ZrTi3Mo2 in P4/mmm | r2SCAN | imaginary part of the dielectric constant due to interband transitions at 3 eV 17 | imaginary part of the dielectric constant due to interband transitions at 5 eV 11
MgSb2Sr in P4/nmm | r²SCAN+rVV10 | imaginary part of the dielectric constant due to interband transitions at 3 eV 13 | imaginary part of the dielectric constant due to interband transitions at 5 eV 8.3
B2Hf4InSn in P-6m2 | r2SCAN | imaginary part of the dielectric constant due to interband transitions at 3 eV 13 | imaginary part of the dielectric constant due to interband transitions at 5 eV 9.4
Al4Nb2Sc in I4/mmm | r2SCAN | imaginary part of the dielectric constant due to interband transitions at 3 eV 12 | imaginary part of the dielectric constant due to interband transitions at 5 eV 11
GaLa12Si5 in Immm | r2SCAN | imaginary part of the dielectric constant due to interband transitions at 3 eV 12 | imaginary part of the dielectric constant due to interband transitions at 5 eV 6.9
MoRuB in Pnma | r2SCAN | imaginary part of the dielectric constant due to interband transitions at 0.5 eV 52 | imaginary part of the dielectric constant due to interband transitions at 0.75 eV 34 | imaginary part of the dielectric constant due to interband transitions at 1 eV 42 | imaginary part of the dielectric constant due to interband transitions at 1.25 eV 31 | imaginary part of the dielectric constant due to interband transitions at 1.5 eV 30 | imaginary part of the dielectric constant due to interband transitions at 2 eV 34
Al2InZn2 in I4/mmm | r2SCAN | imaginary part of the dielectric constant due to interband transitions at 0.5 eV 45 | imaginary part of the dielectric constant due to interband transitions at 0.75 eV 61 | imaginary part of the dielectric constant due to interband transitions at 1 eV 63 | imaginary part of the dielectric constant due to interband transitions at 1.25 eV 86 | imaginary part of the dielectric constant due to interband transitions at 1.5 eV 51 | imaginary part of the dielectric constant due to interband transitions at 2 eV 37
AuCd4La2Rh in Amm2 | r2SCAN | imaginary part of the dielectric constant due to interband transitions at 3 eV 12 | imaginary part of the dielectric constant due to interband transitions at 5 eV 5.6
MgRhRuV in F-43m | r2SCAN | imaginary part of the dielectric constant due to interband transitions at 0.5 eV 48 | imaginary part of the dielectric constant due to interband transitions at 0.75 eV 48 | imaginary part of the dielectric constant due to interband transitions at 1 eV 44 | imaginary part of the dielectric constant due to interband transitions at 1.25 eV 43 | imaginary part of the dielectric constant due to interband transitions at 1.5 eV 44 | imaginary part of the dielectric constant due to interband transitions at 2 eV 44
CaPd8Zn4 in I4/mmm | r2SCAN | imaginary part of the dielectric constant due to interband transitions at 0.5 eV 60 | imaginary part of the dielectric constant due to interband transitions at 0.75 eV 40 | imaginary part of the dielectric constant due to interband transitions at 1 eV 32 | imaginary part of the dielectric constant due to interband transitions at 1.25 eV 24 | imaginary part of the dielectric constant due to interband transitions at 1.5 eV 22 | imaginary part of the dielectric constant due to interband transitions at 2 eV 17
Cu4Si2Zr in P4_2/mnm | r2SCAN | imaginary part of the dielectric constant due to interband transitions at 0.5 eV 68 | imaginary part of the dielectric constant due to interband transitions at 0.75 eV 49 | imaginary part of the dielectric constant due to interband transitions at 1 eV 36 | imaginary part of the dielectric constant due to interband transitions at 1.25 eV 27 | imaginary part of the dielectric constant due to interband transitions at 1.5 eV 20 | imaginary part of the dielectric constant due to interband transitions at 2 eV 16
ordered Ba0.5Ca0.5Au in P6_3/mmc | r2SCAN | imaginary part of the dielectric constant due to interband transitions at 3 eV 6.0 | imaginary part of the dielectric constant due to interband transitions at 5 eV 3.8
AlO2Pd in R-3m | r2SCAN | imaginary part of the dielectric constant due to interband transitions at 0.5 eV 0.30 | imaginary part of the dielectric constant due to interband transitions at 0.75 eV 4.4 | imaginary part of the dielectric constant due to interband transitions at 1 eV 5.3 | imaginary part of the dielectric constant due to interband transitions at 1.25 eV 4.3 | imaginary part of the dielectric constant due to interband transitions at 1.5 eV 3.4 | imaginary part of the dielectric constant due to interband transitions at 2 eV 3.0
CoLaMg4 in Pmma | r2SCAN | imaginary part of the dielectric constant due to interband transitions at 3 eV 11 | imaginary part of the dielectric constant due to interband transitions at 5 eV 3.7
Au2Bi2PtSn2 in C2/m | r2SCAN | imaginary part of the dielectric constant due to interband transitions at 0.5 eV 102 | imaginary part of the dielectric constant due to interband transitions at 0.75 eV 89 | imaginary part of the dielectric constant due to interband transitions at 1 eV 69 | imaginary part of the dielectric constant due to interband transitions at 1.25 eV 45 | imaginary part of the dielectric constant due to interband transitions at 1.5 eV 33 | imaginary part of the dielectric constant due to interband transitions at 2 eV 20
Al4Ba2SiZn3 in P-4m2 | r2SCAN | imaginary part of the dielectric constant due to interband transitions at 3 eV 16 | imaginary part of the dielectric constant due to interband transitions at 5 eV 5.6
Al2B2Cr2Ir in Cmmm | r2SCAN | imaginary part of the dielectric constant due to interband transitions at 3 eV 15 | imaginary part of the dielectric constant due to interband transitions at 5 eV 11
GeRhSc in P-62m | r2SCAN | imaginary part of the dielectric constant due to interband transitions at 0.5 eV 23 | imaginary part of the dielectric constant due to interband transitions at 0.75 eV 17 | imaginary part of the dielectric constant due to interband transitions at 1 eV 29 | imaginary part of the dielectric constant due to interband transitions at 1.25 eV 29 | imaginary part of the dielectric constant due to interband transitions at 1.5 eV 19 | imaginary part of the dielectric constant due to interband transitions at 2 eV 12
B3TaTi in Cmcm | r2SCAN | imaginary part of the dielectric constant due to interband transitions at 0.5 eV 50 | imaginary part of the dielectric constant due to interband transitions at 0.75 eV 40 | imaginary part of the dielectric constant due to interband transitions at 1 eV 34 | imaginary part of the dielectric constant due to interband transitions at 1.25 eV 32 | imaginary part of the dielectric constant due to interband transitions at 1.5 eV 28 | imaginary part of the dielectric constant due to interband transitions at 2 eV 20
Al5LaNi2 in Immm | r2SCAN | imaginary part of the dielectric constant due to interband transitions at 0.5 eV 35 | imaginary part of the dielectric constant due to interband transitions at 0.75 eV 33 | imaginary part of the dielectric constant due to interband transitions at 1 eV 24 | imaginary part of the dielectric constant due to interband transitions at 1.25 eV 20 | imaginary part of the dielectric constant due to interband transitions at 1.5 eV 20 | imaginary part of the dielectric constant due to interband transitions at 2 eV 24
Rh2YZn3 in Cmcm | r2SCAN | imaginary part of the dielectric constant due to interband transitions at 0.5 eV 58 | imaginary part of the dielectric constant due to interband transitions at 0.75 eV 52 | imaginary part of the dielectric constant due to interband transitions at 1 eV 30 | imaginary part of the dielectric constant due to interband transitions at 1.25 eV 24 | imaginary part of the dielectric constant due to interband transitions at 1.5 eV 19 | imaginary part of the dielectric constant due to interband transitions at 2 eV 18
Al3MgY2Zn4 in P-4m2 | r2SCAN | imaginary part of the dielectric constant due to interband transitions at 3 eV 17 | imaginary part of the dielectric constant due to interband transitions at 5 eV 6.5
B6Pt12Sr in R-3m | r2SCAN | imaginary part of the dielectric constant due to interband transitions at 0.5 eV 49 | imaginary part of the dielectric constant due to interband transitions at 0.75 eV 47 | imaginary part of the dielectric constant due to interband transitions at 1 eV 29 | imaginary part of the dielectric constant due to interband transitions at 1.25 eV 29 | imaginary part of the dielectric constant due to interband transitions at 1.5 eV 22 | imaginary part of the dielectric constant due to interband transitions at 2 eV 19
CuIrZr4 in I422 | r2SCAN | imaginary part of the dielectric constant due to interband transitions at 0.5 eV 139 | imaginary part of the dielectric constant due to interband transitions at 0.75 eV 81 | imaginary part of the dielectric constant due to interband transitions at 1 eV 52 | imaginary part of the dielectric constant due to interband transitions at 1.25 eV 38 | imaginary part of the dielectric constant due to interband transitions at 1.5 eV 30 | imaginary part of the dielectric constant due to interband transitions at 2 eV 20
Pt3Rh2 in I4/mmm | r2SCAN | imaginary part of the dielectric constant due to interband transitions at 3 eV 13 | imaginary part of the dielectric constant due to interband transitions at 5 eV 4.4
Nb6PtRh in Pm-3 | r2SCAN | imaginary part of the dielectric constant due to interband transitions at 3 eV 18 | imaginary part of the dielectric constant due to interband transitions at 5 eV 12
OZr2 in P-31m | r2SCAN | imaginary part of the dielectric constant due to interband transitions at 0.5 eV 30 | imaginary part of the dielectric constant due to interband transitions at 0.75 eV 33 | imaginary part of the dielectric constant due to interband transitions at 1 eV 27 | imaginary part of the dielectric constant due to interband transitions at 1.25 eV 21 | imaginary part of the dielectric constant due to interband transitions at 1.5 eV 22 | imaginary part of the dielectric constant due to interband transitions at 2 eV 19
ScPtCuAu in I-4m2 | r2SCAN | imaginary part of the dielectric constant due to interband transitions at 3 eV 16 | imaginary part of the dielectric constant due to interband transitions at 5 eV 9.8
IrSe4Ti in C2/m | r²SCAN+rVV10 | imaginary part of the dielectric constant due to interband transitions at 3 eV 11 | imaginary part of the dielectric constant due to interband transitions at 5 eV 7.2
GaHf2V3 in R-3m | r2SCAN | imaginary part of the dielectric constant due to interband transitions at 3 eV 16 | imaginary part of the dielectric constant due to interband transitions at 5 eV 7.8
C4IrTi6 in Cmcm | r2SCAN | imaginary part of the dielectric constant due to interband transitions at 3 eV 16 | imaginary part of the dielectric constant due to interband transitions at 5 eV 11
CoPdZr6 in I4/mmm | r2SCAN | imaginary part of the dielectric constant due to interband transitions at 0.5 eV 91 | imaginary part of the dielectric constant due to interband transitions at 0.75 eV 67 | imaginary part of the dielectric constant due to interband transitions at 1 eV 44 | imaginary part of the dielectric constant due to interband transitions at 1.25 eV 37 | imaginary part of the dielectric constant due to interband transitions at 1.5 eV 36 | imaginary part of the dielectric constant due to interband transitions at 2 eV 22